Computed values

* MgHfIr₄Zn₂ in P4/mmm: DFT (r2SCAN) interband ε2 (3 eV) 13, interband ε2 (5 eV) 10